Calculated properties

Compound & Symmetry & Method & Strongest infrared line [cm-1] & Strongest infrared line's intensity [km/mol] & Total infrared intensity [km/mol] & Highest polar longitudinal frequency [cm-1] & experiment \\
\hline
Cs2Ba2(CO3)3 & I213 & r²SCAN & 1400 & 4813 & 9818 & 1484 & - \\
cesium terbium sulfide (CsTbS$_2$) & P6$_3$/mmc & r²SCAN+rVV10 and r²SCAN & 174 & 1111 & 1443 & 292 & - \\
barium samarium ruthenium oxide (Ba$_3$SmRu$_2$O$_9$) & P6$_3$/mmc & r²SCAN and PBEsol+U & 603 & 4862 & 17262 & 712 & - \\
KBiP2S6 & No. 4 & r²SCAN & 660 & 562 & 3333 & 678 & - \\
thallium samarium telluride (TlSmTe$_2$) & R$\bar{3}$m & r²SCAN+rVV10 and r²SCAN & 105 & 553 & 801 & 161 & - \\
Mg4P6N12Se & I-43m & r²SCAN & 1036 & 14412 & 28391 & 1173 & - \\
titanium niobium fluoride (TiNbF$_6$) & I4/mmm & r²SCAN+U and HSE06 & 503 & 2275 & 4328 & 678 & - \\
ZnCrTeO$_6$ & P$\bar{3}$1c & r²SCAN and HSE06 & 486 & 2724 & 7360 & 734 & - \\
lanthanum copper sulfide (LaCuS$_2$) & P2$_1$/c & r²SCAN & 183 & 342 & 1646 & 311 & - \\
sodalite-type Li$_4$Be$_3$(PO$_4$)$_3$Br & - & r²SCAN & 1034 & 5071 & 15731 & 1153 & - \\
bismuth nickel manganese oxide (Bi$_2$NiMnO$_6$) & C2/c & r²SCAN+U and PBEsol+U & 418 & 1226 & 10381 & 639 & - \\
YAgP$_2$S$_6$ & P$\bar{3}$1c & r²SCAN+rVV10 and r²SCAN & 565 & 1790 & 3397 & 601 & - \\
calcium carbide (CaC$_2$) & Immm & r²SCAN & 275 & 375 & 1051 & 433 & - \\
K$_5$Nb(CN)$_8$ & I$\bar{4}$ & r²SCAN & 2074 & 2745 & 5296 & 2140 & - \\
praseodymium indium chloride (PrIn2Cl5) & No. 62 & r²SCAN+rVV10 and r²SCAN & 83 & 216 & 1772 & 252 & - \\
silver zirconium fluoride (Ag$_3$ZrF$_7$) & Cm & r²SCAN & 437 & 549 & 2892 & 554 & - \\
titanium tin oxide (TiSn$_2$O$_6$) & P4$_2$/mnm & r²SCAN & 230 & 2627 & 11405 & 762 & - \\
Pr$_2$SiO$_4$Te & Pbcm & r²SCAN & 907 & 1079 & 6441 & 953 & - \\
Y$_2$GeO$_4$(CO$_3$) & P$\bar{1}$ & r²SCAN & 1427 & 1725 & 9000 & 1520 & - \\
Zn$_4$Te$_3$Se & P$\bar{4}$3m & r²SCAN+rVV10 and r²SCAN & 184 & 606 & 1190 & 218 & - \\
2H-SiC & P6$_3$mc & r²SCAN & 802 & 1667 & 2625 & 979 & zone-centre LO phonon 968 cm⁻¹ (2H, 298 K, A1, Raman scattering) \\
TmCuB$_5$O$_{10}$ & Ibam & r²SCAN and HSE06 & 1375 & 4113 & 16513 & 1555 & - \\
magnesium gallium rhodium oxide (MgGaRhO$_4$) & Imma & r²SCAN & 543 & 788 & 4083 & 739 & - \\
ZnPt(CN)$_4$ & P4$_2$/mcm & r²SCAN & 2236 & 1096 & 2553 & 2257 & - \\